trigonal Na3TaSb2O9 (P-3m1, #164) by SevenNet-l3i5 (machine-learned potential) → cell volume V 187.0 Å³, number of formula units Z 1
Mg3Hf2Ta2S8 (Cm) by DFT-PBEsol → cell volume V 514.2 Å³, number of formula units Z 2, volume per atom 17.14 Å³
ZrGeN2 (R-3m) by MACE-MPA-0 (machine-learned potential) → cell volume V (hexagonal axes) 163.6 Å³, number of atoms in the cell 12
Ca4AuGa (P4/mmm) by MACE-MPA-0 (machine-learned potential) → cell volume V (Z = 1) 182.1 Å³
triclinic P4O7S (P-1, #2) by r2SCAN+rVV10 → cell volume V (24 atoms) 361.0 Å³
rhombohedral Li3MoO3F3 (R3, #146) by DFT-PBEsol → cell volume V (hexagonal axes, 30 atoms) 305.4 Å³
HfZrRu2Sb2 (P-4m2) by LAK → cell volume V 129.4 Å³, number of formula units Z 1
pyrochlore Sn2Ta2O7 by BLYP → cell volume V 1269 Å³, number of atoms in the cell 88, volume per atom 14.42 Å³
monoclinic MnFeO2(OH)2 (P21, #4) by DFT (r2SCAN) → cell volume V (Z = 2) 133.0 Å³
tetragonal SrUON2 (P4/mmm, #123) by DFT (r2SCAN) → cell volume V 77.80 Å³, number of formula units Z 1, volume per atom 15.56 Å³
tetragonal Cs2Mn6O7 (P42/mnm, #136) by PBE+U → cell volume V (Z = 2) 476.1 Å³
triclinic RbCdIrI3BrCl2 (P1, #1) by DFT (r2SCAN) → cell volume V 324.6 Å³, number of formula units Z 1
Rb2MgHgF6 (Fm-3m) by PBEsol+D3 → cell volume V 624.9 Å³, number of atoms in the cell 40, volume per atom 15.62 Å³
cubic Na2MgRuH6 (Fm-3m, #225) by DFT (r2SCAN) → cell volume V (Z = 4) 382.0 Å³
hexagonal Y3AuAl3Ge2 (P-62m, #189) by OFR2 → cell volume V 178.6 Å³, number of formula units Z 1, volume per atom 19.85 Å³
orthorhombic SrCaZr2O6 (Imm2, #44) by SevenNet-l3i5+D3(BJ) (machine-learned potential) → cell volume V 274.1 Å³, number of atoms in the cell 20
orthorhombic Fe8Pt4NiPd (Amm2, #38) by DFT-PBEsol → cell volume V 352.1 Å³, number of atoms in the cell 28
rhombohedral Mn2Pt3Ni2 (R3m, #160) by MACE-MPA-0 (machine-learned potential) → cell volume V (hexagonal axes, 21 atoms) 295.1 Å³
beta-VTeO4 by DFT (r2SCAN) → cell volume V 324.5 Å³, number of atoms in the cell 24
tetragonal TiO2 (P42/nmc, #137) by DFT-PBEsol → cell volume V (Z = 2) 57.99 Å³, volume per atom 9.665 Å³
B2 CoHf (Pm-3m) by HISS (remark: not the ground state) → cell volume V 33.16 Å³, number of atoms in the cell 2, volume per atom 16.58 Å³
tetragonal CaCuGaP2 (I-4m2, #119) by PET-OMat-S (machine-learned potential) → cell volume V (10 atoms) 182.8 Å³, volume per atom 18.28 Å³
VFe (Pm-3m) by DFT (LDA) → cell volume V 22.12 Å³, number of formula units Z 1, volume per atom 11.06 Å³
monoclinic BaSiSe3 (C2/m, #12) by MACE-MPA-0+D3(BJ) (machine-learned potential) → cell volume V 579.3 Å³, number of atoms in the cell 20
cubic LiMnPdGe (F-43m, #216) by DFT-PBE → cell volume V (16 atoms) 229.6 Å³, volume per atom 14.35 Å³
trigonal In2GaNSb2 (P3m1, #156) by DFT-PBEsol → cell volume V (Z = 2) 306.7 Å³
CaCuIn3 (Pnma) by r2SCAN+rVV10 → cell volume V 452.0 Å³, number of formula units Z 4
tetragonal ThGeO4 (I41/amd, #141) by MACE-MPA-0 (machine-learned potential) → cell volume V (Z = 4) 351.4 Å³
CuGeP2 (I-42d) by DFT-PBEsol → cell volume V 294.2 Å³, number of atoms in the cell 16
WP2 (C2/m) by PET-OMat-S (machine-learned potential) → cell volume V (12 atoms) 179.0 Å³, volume per atom 14.91 Å³
monoclinic CoPdFe6Pt2Ni6 (Cm, #8) by DFT-PBEsol → cell volume V 374.3 Å³, number of atoms in the cell 32, volume per atom 11.70 Å³
orthorhombic Sr4SeTe3 (Cmmm, #65) by DFT-PBEsol → cell volume V (16 atoms) 551.2 Å³